Computed values

When AlInO₃ (No. 194) is calculated with perturbation theory (r2SCAN), the optical dielectric constant (AMSET input) is 3.6.